With DFT (PBEsol), we obtain for the (110) CdPd surface in P4/mmm (4.2 Å thick film) an electronic density of states near the Fermi level (within about 0.2 eV) of 0.377 states/eV per atom.

With DFT (PBEsol), we obtain for Co2PtSc in P4/mmm (under 10 GPa) (remark: doubtful: it relaxed to a cell whose proportions differ from the given one's by over 8%) an electronic density of states near the Fermi level (within about 0.2 eV) of 1.174 states/eV per atom, an average band velocity magnitude at E_F of 2.499 10⁵ m/s, a DOS spin polarization near E_F of -64.16 % and a maximum local spin moment of 1.292 Bohr magnetons.

Calculations on tetragonal rutile VO2 (+2% axial strain along [110] at fixed cross-section) with LAK yield an electronic density of states near the Fermi level (within about 0.2 eV) of 0.424 states/eV per atom, a DOS spin polarization near E_F of 100 % and a maximum local spin moment of 1.162 Bohr magnetons.

With DFT-LDA, we obtain for Nb3Hf2TiC3 in R3 (using the TiTa2Nb3C3 cell parameters) an electronic density of states near the Fermi level (within about 0.2 eV) of 0.883 states/eV per atom.

Calculations on PtNb3Hf2 in R-3m with hybrid DFT (HSE06) yield an electronic density of states near the Fermi level (within about 0.2 eV) of 0.543 states/eV per atom, a Hill-averaged shear modulus G_H of 72.33 GPa, an aggregate Young's modulus Y (VRH) of 190.8 GPa, an elastic modulus C11 of 258.8 GPa, an elastic modulus C12 of 115.1 GPa and an elastic modulus C13 of 134.6 GPa.

With optB88-vdW, we obtain for Al5Cu2Ni2Co in P4mm an electronic density of states near the Fermi level (within about 0.2 eV) of 0.347 states/eV per atom, a DOS spin polarization near E_F of -0.39 % and a maximum local spin moment of 0.434 Bohr magnetons.

With DFT-LDA, we obtain for IrMo2Si3 in P4/mmm an electronic density of states near the Fermi level (within about 0.2 eV) of 0.596 states/eV per atom.

Calculations on TiZrHfTe6 in P3m1 with hybrid DFT (HSE06) yield an electronic density of states near the Fermi level (within about 0.2 eV) of 0.204 states/eV per atom.